| Formula | Symmetry | Case | Method | ZPL for capture of a valence-band hole (initial charge state -1) [eV] | Reorganization energy for hole capture by the q = -1 defect [eV] | Average phonon energy for hole capture in charge state -1 [meV] | Classical barrier ΔE_b for non-radiative hole capture in the -1 charge state [eV] | Free-to-bound emission peak (radiative hole capture, initial q = -1) [eV] | Full width at half maximum of the emission band at 300 K for hole capture at charge -1 [eV] |
|---|---|---|---|---|---|---|---|---|---|
| triclinic Ca₂(Se₂O₅)(SeO₃) | #2 | interstitial H atom (Hᵢ) | r2SCAN with HSE06 band edges | 2.99 | 1.09 | 59 | 0.84 | 1.91 | 0.66 |